ZrPt12In3 (P4/mmm) was studied in r2SCAN, where its energy above the convex hull equals 0.0 meV atom⁻¹, its energy of cohesion equals 5.69 eV per atom, its N(E_F) equals 0.64 per eV per atom, its band-structure Sommerfeld coefficient γ_band equals 24.3 mJ/(mol K²), its crystal density equals 17.8 g/cm^3 and its heat of formation with spin-orbit effects included equals -0.594 eV per atom. CuMnTi2 (P4/mmm, No. 123) was studied in r2SCAN, where its energy above the convex hull equals 71 meV atom⁻¹, its energy of cohesion equals 4.20 eV per atom, its N(E_F) equals 1.16 per eV per atom, its band-structure Sommerfeld coefficient γ_band equals 10.92 mJ/(mol K²) and its crystal density equals 6.18 g/cm^3. Within r2SCAN, La2Ir4GeP3 (P-4m2) is found to have an energy above the convex hull of 56 meV atom⁻¹, an energy of cohesion of 6.07 eV per atom, a N(E_F) of 0.52 per eV per atom, a band-structure Sommerfeld coefficient γ_band of 12.2 mJ/(mol K²), a crystal density of 11.62 g/cm^3 and a heat of formation with spin-orbit effects included of -1.013 eV per atom. In2S6Ta2Ti (C2/m, No. 12) was studied in r2SCAN, where its energy above the convex hull equals 111 meV atom⁻¹, its energy of cohesion equals 4.98 eV per atom, its N(E_F) equals 0.34 per eV per atom, its band-structure Sommerfeld coefficient γ_band equals 8.8 mJ/(mol K²), its crystal density equals 5.60 g/cm^3 and its heat of formation with spin-orbit effects included equals -1.056 eV per atom. FePt3Zn (C2/c, No. 15) was studied in r2SCAN, where its energy above the convex hull equals 52 meV atom⁻¹, its energy of cohesion equals 5.02 eV per atom, its N(E_F) equals 0.46 per eV per atom, its band-structure Sommerfeld coefficient γ_band equals 5.40 mJ/(mol K²), its crystal density equals 16.26 g/cm^3 and its heat of formation with spin-orbit effects included equals -0.362 eV per atom. Within r2SCAN, ScHf5Rh6 (Cmmm) is found to have an energy above the convex hull of 53 meV atom⁻¹, an energy of cohesion of 6.62 eV per atom, a N(E_F) of 0.84 per eV per atom, a band-structure Sommerfeld coefficient γ_band of 23.8 mJ/(mol K²), a crystal density of 12.55 g/cm^3 and a heat of formation with spin-orbit effects included of -0.920 eV per atom. B2 LiMg (Pm-3m) was studied in r2SCAN, where its energy above the convex hull equals 0.0 meV atom⁻¹, its energy of cohesion equals 1.70 eV per atom, its N(E_F) equals 0.39 per eV per atom, its band-structure Sommerfeld coefficient γ_band equals 1.86 mJ/(mol K²) and its crystal density equals 1.28 g/cm^3. Cr2Ge3Ti3 (P63/mcm, No. 193) was studied in r2SCAN, where its energy above the convex hull equals 30 meV atom⁻¹, its energy of cohesion equals 4.56 eV per atom, its N(E_F) equals 0.87 per eV per atom, its band-structure Sommerfeld coefficient γ_band equals 16.40 mJ/(mol K²) and its crystal density equals 6.40 g/cm^3. Within r2SCAN, Ir3Nb2Rh (Cmmm, No. 65) is found to have an energy above the convex hull of 3 meV atom⁻¹, an energy of cohesion of 7.24 eV per atom, a N(E_F) of 0.51 per eV per atom, a band-structure Sommerfeld coefficient γ_band of 7.14 mJ/(mol K²), a crystal density of 15.81 g/cm^3 and a heat of formation with spin-orbit effects included of -0.626 eV per atom. Ba3CuPd2 (Pnma, No. 62) was studied in r2SCAN, where its energy above the convex hull equals 26 meV atom⁻¹, its energy of cohesion equals 3.43 eV per atom, its N(E_F) equals 0.65 per eV per atom, its band-structure Sommerfeld coefficient γ_band equals 9.18 mJ/(mol K²) and its crystal density equals 6.07 g/cm^3. Al6Cu3Rh (P3m1, No. 156) was studied in r2SCAN, where its energy above the convex hull equals 0.0 meV atom⁻¹, its energy of cohesion equals 4.31 eV per atom, its N(E_F) equals 0.16 per eV per atom, its band-structure Sommerfeld coefficient γ_band equals 3.8 mJ/(mol K²) and its crystal density equals 5.11 g/cm^3. Within r2SCAN, Ge4MgPt3Sr2 (P-4m2, No. 115) is found to have an energy above the convex hull of 43 meV atom⁻¹, an energy of cohesion of 4.56 eV per atom, a N(E_F) of 0.44 per eV per atom, a band-structure Sommerfeld coefficient γ_band of 10.3 mJ/(mol K²), a crystal density of 8.83 g/cm^3 and a heat of formation with spin-orbit effects included of -0.765 eV per atom. Within r2SCAN, Al2CuIr2Ti2V (P-4m2, No. 115) is found to have an energy above the convex hull of 0.0 meV atom⁻¹, an energy of cohesion of 5.74 eV per atom, a N(E_F) of 0.23 per eV per atom, a band-structure Sommerfeld coefficient γ_band of 4.32 mJ/(mol K²), a crystal density of 9.51 g/cm^3 and a heat of formation with spin-orbit effects included of -0.814 eV per atom. La7Pt2In2 (Imm2) was studied in r2SCAN, where its energy above the convex hull equals 80 meV atom⁻¹, its energy of cohesion equals 4.66 eV per atom, its N(E_F) equals 1.02 per eV per atom, its band-structure Sommerfeld coefficient γ_band equals 26.4 mJ/(mol K²), its crystal density equals 7.42 g/cm^3 and its heat of formation with spin-orbit effects included equals -0.680 eV per atom. Within r2SCAN, beta-CeS2 is found to have an energy above the convex hull of 7 meV atom⁻¹, an energy of cohesion of 5.35 eV per atom, a N(E_F) of 0.04 per eV per atom, a band-structure Sommerfeld coefficient γ_band of 0.24 mJ/(mol K²) and a crystal density of 5.02 g/cm^3. Experimentally, CeS2 (Pnma) has a density of 4.9 g/cm³ (orthorhombic). Experimentally, CeS2 (phase not stated) has a cohesive energy of 385.25 kcal/mol. YPd3O6 (Cmmm) was studied in r2SCAN, where its energy above the convex hull equals 42 meV atom⁻¹, its energy of cohesion equals 4.73 eV per atom, its N(E_F) equals 0.17 per eV per atom, its band-structure Sommerfeld coefficient γ_band equals 4.0 mJ/(mol K²) and its crystal density equals 6.97 g/cm^3.